{"formula": "Cs₂PrBiS₄", "sg": "#10", "xc": "r²SCAN+rVV10", "electron band mass [m_e]": 0.43}
{"formula": "Rb₂LiAmBr₆", "sg": "#225", "xc": "r²SCAN+rVV10", "electron band mass [m_e]": 4.10}
{"formula": "Ag(HF2)2", "sg": "Fddd", "xc": "r²SCAN+rVV10", "electron band mass [m_e]": 11.00}
{"formula": "Li₂MnGe₃O₈", "sg": "#166", "xc": "r²SCAN+U", "electron band mass [m_e]": 0.41}
{"formula": "Ca₄BiTe₂I", "sg": "#139", "xc": "r²SCAN+rVV10", "electron band mass [m_e]": 0.36}
{"formula": "C₃₂H₄₀N₂S₂", "sg": "#2", "xc": "r²SCAN+rVV10", "electron band mass [m_e]": 2.10}
{"formula": "C₁₂H₉O₃PSe", "sg": "#161", "xc": "r²SCAN+rVV10", "electron band mass [m_e]": 5.60}
{"formula": "C₁₈H₂₁O₆P", "sg": "#1", "xc": "r²SCAN+rVV10", "electron band mass [m_e]": 20.00}
{"formula": "Li₂SnGeSeS₃", "sg": "#8", "xc": "DFT (PBEsol)", "electron band mass [m_e]": 0.33}
{"formula": "Cs₂TeS₂", "sg": "#36", "xc": "HISS", "electron band mass [m_e]": 0.53}
{"formula": "Ge₂ZrF₈", "sg": "#12", "case": "+1% uniaxial strain along [010]", "xc": "rev-vdW-DF2", "remark": "doubtful", "electron band mass [m_e]": 1.37}
{"formula": "CsAgBi2O4", "sg": "C2/m", "xc": "r²SCAN+rVV10", "electron band mass [m_e]": 0.74}
{"formula": "CrSCl (chromium sulfide chloride)", "sg": "#59", "case": "-1% biaxial strain in the (001) plane", "xc": "rev-vdW-DF2", "electron band mass [m_e]": 0.40}
{"formula": "Tl₂ReI₄Cl₂", "sg": "#12", "xc": "r²SCAN+rVV10", "electron band mass [m_e]": 1.10}
{"formula": "YF₃ (yttrium trifluoride)", "sg": "#63", "xc": "r2SCAN meta-GGA", "electron band mass [m_e]": 1.60}
{"formula": "Al₂AsSb", "sg": "#122", "xc": "rSCAN", "remark": "doubtful", "electron band mass [m_e]": 0.33}